Computed values

Calculations on NaCuBeSnS4 [I-4] with r²SCANh yield a formation energy of -0.8 eV per atom.
With r²SCAN+U, we obtain for Ni1 O6 Sc2 Sn1 [R3] a formation energy of -2.8 eV per atom.
With DFT (r2SCAN), we obtain for Co1 Fe1 Ga2 Ir2 Ti2 [P$\bar{4}$m2] a formation energy of -0.7 eV per atom.
Calculations on Ge1 Rh2 Y3 [Cmcm] with DFT (r2SCAN) yield a formation energy of -0.9 eV per atom.
Calculations on Cr1 Fe1 Ni6 [P4/mmm] with DFT (r2SCAN) (remark: doubtful: it includes the strain energy of another functional's geometry) yield a formation energy of 0.0 eV per atom.
With DFT (LDA), we obtain for Ba1 O6 Pd1 Te2 [C2/c] (remark: doubtful: it includes the strain energy of another functional's geometry) a formation energy of -1.6 eV per atom.
With rVV10, we obtain for a 2D slab of La1 S1 Te2 [Cmcm] (1 layer) a formation energy of -1.3 eV per atom.
Calculations on Cs1 Na1 Pd1 Sb2 [Cmcm] with r²SCAN+rVV10 yield a formation energy of -0.6 eV per atom.
Calculations on Co3Ni [P21/m] with DFT (r2SCAN) yield a formation energy of 0.0 eV per atom.
Calculations on K3InBr4 [I4/mmm] with PET-OMat-S (machine-learned potential) yield a formation energy of -1.6 eV per atom.
With DFT (r2SCAN), we obtain for Al1 Ca2 Pt4 Zn3 [P$\bar{4}$m2] a formation energy of -0.8 eV per atom.
With DFT (r2SCAN), we obtain for Ba$_2$SmNbO$_6$ (barium samarium niobate) [Fm$\bar{3}$m] a formation energy of -3.3 eV per atom.